Computed values

r²SCAN+U+rVV10 gives the sodium manganese bromide NaMn3Br8 (C2/m, No. 12) a total spin moment of 14.00 μB/formula unit.